First-principles data

Crystal  Theory  Remark  Minimum thermal conductivity at 300 K (Cahill-Pohl model) [W/(m K)]  Cahill–Pohl κ_min in the high-temperature limit [W/(m K)]  Longitudinal wave velocity [km/s]  Shear wave velocity [km/s]
amorphous Sb44S56  r²SCAN+rVV10  a learned potential made the glass; its conductivities tend to be high  0.31  0.31  2.47  1.36
amorphous Lu2O3  r²SCAN+rVV10  a learned potential made the glass  0.77  0.84  4.31  2.27
amorphous IGO (Ga:In = 57:43)  r²SCAN+rVV10  a learned potential made the glass  0.97  1.1  5.25  2.68
amorphous germanium-tellurium-selenium (36 at.% Ge, 32 at.% Te and 32 at.% Se)  r²SCAN+rVV10  a learned potential made the glass; its conductivities tend to be high  0.26  0.26  2.26  1.24
amorphous Al20.9Si20.1O33.6N25.3  r²SCAN+rVV10  a learned potential made the glass  1.5  2.0  8.63  4.86
amorphous Si85Ge15 oxide  r²SCAN+rVV10  a learned potential made the glass; the cells have voids  0.97  1.1  5.40  3.24
amorphous germanium-silicon-tellurium-selenium (46 at.% Ge, 15 at.% Si, 5 at.% Te and 34 at.% Se)  r²SCAN+rVV10  a learned potential made the glass; its conductivities tend to be high  0.43  0.45  3.32  1.89
amorphous ITZO (Sn:Zn:In = 63:26:11)  r²SCAN+rVV10  a learned potential made the glass  0.96  1.1  5.19  2.64
amorphous Hf60Mg23Ti12Si5 oxide  r²SCAN+rVV10  a learned potential made the glass  0.99  1.1  5.11  2.66
amorphous Zr-Si-Y-O (cation ratio Zr:Si:Y = 63:29:8)  r²SCAN+rVV10  a learned potential made the glass  1.1  1.2  5.88  3.15
amorphous Hf-Ti-Sc-O (cation ratio Hf:Ti:Sc = 74:15:11)  r²SCAN+rVV10  a learned potential made the glass  0.99  1.1  5.10  2.70
amorphous gallium-silicon-antimony-tellurium (27 at.% Ga, 19 at.% Si, 8 at.% Sb and 46 at.% Te)  r²SCAN+rVV10  a learned potential made the glass; its conductivities tend to be high  0.35  0.36  2.93  1.68
amorphous Si66Zr19La15 oxynitride with 16% N  r²SCAN+rVV10  a learned potential made the glass  1.0  1.1  5.56  3.04
amorphous indium-germanium-selenium (13 at.% In, 25 at.% Ge and 62 at.% Se)  r²SCAN+rVV10  a learned potential made the glass; its conductivities tend to be high  0.32  0.32  2.58  1.42
amorphous Ta/Zr-doped HfO2 (15 cation % Ta and 5 cation % Zr)  r²SCAN+rVV10  a learned potential made the glass  0.90  1.0  4.68  2.42
amorphous Hf40Ta35Ba25 oxide  r²SCAN+rVV10  a learned potential made the glass  0.70  0.75  3.97  2.07
amorphous Zn-In-Ga-Si-O (cation ratio Zn:In:Ga:Si = 69:20:6:5)  r²SCAN+rVV10  a learned potential made the glass  0.92  1.0  5.14  2.46
amorphous Si29.1Ca9.2O50.6N11.1  r²SCAN+rVV10  a learned potential made the glass  1.1  1.3  6.30  3.50
amorphous AsS3  r²SCAN+rVV10  a learned potential made the glass; its conductivities tend to be high  0.30  0.31  2.44  1.29
amorphous Si25.9O59.2Na14.9  r²SCAN+rVV10  a learned potential made the glass  0.94  1.1  5.17  3.00
amorphous silicon-antimony-tellurium-selenium (12 at.% Si, 19 at.% Sb, 28 at.% Te and 41 at.% Se)  r²SCAN+rVV10  a learned potential made the glass; its conductivities tend to be high  0.24  0.24  2.13  1.15
amorphous Al69Hf31 oxynitride with 20% N  r²SCAN+rVV10  a learned potential made the glass  1.2  1.4  6.05  3.30
amorphous Y16.2Al14.5Hf11.9O32.1N25.2  r²SCAN+rVV10  a learned potential made the glass  1.0  1.1  5.55  2.99
amorphous arsenic-tellurium-sulfur (19 at.% As, 8 at.% Te and 73 at.% S)  r²SCAN+rVV10  a learned potential made the glass; its conductivities tend to be high  0.31  0.31  2.48  1.32